We ran HSE06 on Cr(SO4)F [C2/c] and found that its computed lowest direct bandgap is 4.69 eV, its ρ_calc is 3.39 g/cm³ and its E_compound − E_competing phases is 1 meV per atom. We ran BLYP on H3PO4 [P21/c] (remark: it relaxed far from the starting structure) and found that its E_form is -1.5 eV atom⁻¹. Experiment gives it a formation enthalpy of -1279 kJ/mol (monoclinic). When LaBi2Cu2O4S2 [I4/mmm] is calculated with r2SCAN+rVV10, the Im ε_inter at ħω = 0.5 eV is 2.0, the Im ε_inter at ħω = 0.75 eV is 0.09, the Im ε_inter at ħω = 1 eV is 0.14, the Im ε_inter at ħω = 1.25 eV is 0.20, the Im ε_inter at ħω = 1.5 eV is 0.44 and the Im ε_inter at ħω = 2 eV is 2.7. When Y6Te3SeS2 [C2/m] is calculated with r2SCAN+rVV10, the ρλ along the worst axis is 134 ×10⁻¹⁶ Ω m². When PaFeH6 [R-3m] is calculated with r2SCAN, the energy above the convex hull is 0.0 meV per atom, the E_coh per atom is 3.42 eV atom⁻¹, the ρ_calc is 8.31 g/cm³ and the DFT+SOC formation energy is -0.286 eV atom⁻¹. When monoclinic Na3BiSc2Se6 [C2/m, monoclinic] is calculated with r2SCAN, the hole band mass in a direction inclined at 5° to [100] is 0.76 m_e, the effective hole mass parallel to b is 0.90 m_e and the hole effective mass at 5° from the normal to the ab plane is 12 m_e. We ran PBEsol on tetragonal TaMo2 [P4/mmm, tetragonal] and found that its density of states N(E) averaged over approximately EF ± 0.2 eV is 0.469 states/eV per atom, its Hill-averaged shear modulus GH is 107.9 GPa, its VRH Young's modulus is 284.2 GPa, its C11 is 446.9 GPa, its C12 is 163.3 GPa and its C13 is 165.3 GPa. We ran HSE06 on monoclinic tristrontium aluminate [P21, monoclinic] and found that its computed bandgap energy is 5.4 eV. When Sr3Al2O6 (Pa-3) is measured, the band gap is 6.3 eV. When monoclinic LiAg2UCl8 [P2/m, monoclinic] is calculated with r2SCAN+rVV10, the energy above the convex hull is 57 meV per atom, the E_coh per atom is 3.57 eV atom⁻¹, the ρ_calc is 4.17 g/cm³ and the DFT+SOC formation energy is -1.544 eV atom⁻¹. When La on Hf's site next to Si on Hf's site in HfZrO4 [Pc] (an ordered alloy) is calculated with r2SCAN (remark: La_Hf–Si_Hf(-1) can rearrange into a lower defect), the association energy (positive means attraction) for La_Hf^{-} + Si_Hf^{0} ⇌ (La_Hf–Si_Hf)^{-} is 0.68 eV. We ran r2SCAN+rVV10 on monoclinic potassium hexachlorohafnate [P21/c, monoclinic] and found that its energy above the convex hull is 0.0 meV per atom, its E_coh per atom is 4.15 eV atom⁻¹, its ρ_calc is 3.17 g/cm³ and its DFT+SOC formation energy is -2.323 eV atom⁻¹. In the lab, K2HfCl6 (Fm-3m) shows a formation enthalpy of -1957 kJ/mol (298 K). We ran PET-OMAD-S+D3(BJ) (machine-learned potential) on a sheet of Y2CI2 [R-3m] (1 layer) and found that its E_form is -1.2 eV atom⁻¹. We ran r2SCAN on HfTi3Ga4 [Pmma] and found that its n(Hf 5d) per atom summed over filled states is 3.3, its band center ε_5d − EF of occupied Hf states is -2.34 eV, its n(Ti 3d) per atom summed over filled states is 2.9, its band center ε_3d − EF of occupied Ti states is -1.63 eV, its n(Ga 4s) per atom summed over filled states is 1.1 and its band center ε_4s − EF of occupied Ga states is -7.11 eV. When Nowotny–Juza LiMgAs is calculated with r2SCAN, the low-frequency dielectric constant is 11. When Ni2ScS4 [C2/m] is calculated with r2SCAN, the largest site-resolved magnetic moment is 1.14 μ_B, the volume magnetization μ0M is 0.00 T, the absolute value of the spin polarization at EF is 0.00 % and the energy advantage of parallel spin alignment over the best alternative arrangement is -9 meV per magnetic atom. When tetragonal Sr2CoO4 [I4/mmm, tetragonal] (j: 1.05, double counting: following, bands: r2scan, kelvin: 600) is calculated with r2SCAN+DMFT at 600 K with J = 1.05 eV, paramagnetic, the Eg (DMFT, paramagnetic) is 0.0 eV and the max. local √⟨m_z²⟩ (DMFT) is 1.565 μ_B.